DFT results

LaCoNi2 (R3m) / r²SCAN / plasma frequency: 3.45 eV / rms Fermi velocity: 4.03 ×10⁵ m/s / resistivity times mean free path: 19.8 ×10⁻¹⁶ Ω m² / lowest plasma frequency: 2.15 eV / highest plasma frequency: 3.94 eV / resistivity times mean free path along best axis: 15.7 ×10⁻¹⁶ Ω m²
triclinic CaSi2O5, negative charge carriers (e⁻) / HSE06 with spin–orbit coupling / Seebeck coefficient at 600 K (doping 1e+18 per cm³): -482 μV/K / Seebeck coefficient at 600 K (doping 1e+19 per cm³): -287 μV/K / Seebeck coefficient at 600 K (doping 1e+20 per cm³): -116 μV/K
tetragonal Ca4RhAu (P4/mmm, no. 123) / r²SCAN / reflectance (450 nm): 53 % / reflectance (550 nm): 63 % / reflectance (633 nm): 66 % / reflectance (650 nm): 66 %
orthorhombic Ba2BiInTe5 (Cmc21, no. 36) / r²SCAN+rVV10 / bulk modulus: 33 GPa
Ga4SbSe3 (I4/mmm) / GGA-PBEsol (remark: without LO-TO splitting) / highest zone-center phonon: 190 cm-1
(11-20)-oriented rhombohedral InGa4AsSb4 surface (R3m, no. 160), 6.5 Å film / BEEF-vdW / calculated smallest direct gap: 0.523 eV
monoclinic Zn19Zr19NbN40 (Cm, no. 8) / r²SCAN / volume: 12.4 Å³/atom
orthorhombic Zr3Ta2Ga3C (Cmcm, no. 63) / r²SCAN / bulk modulus: 146 GPa